Computed values

| compound | space group | theory | Fröhlich α (electrons) | e⁻ polaron binding energy [meV] | polaron mass for electrons [m0] | hole polaron coupling constant (Froehlich alpha) | E_bind of the hole polaron [meV] | m* (hole polaron) [m0] |
|---|---|---|---|---|---|---|---|---|
| CdGa4As4S | R3m, rhombohedral | r²SCAN | 0.096 | 3.3 | 0.061 | 0.268 | 9.2 | 0.58 |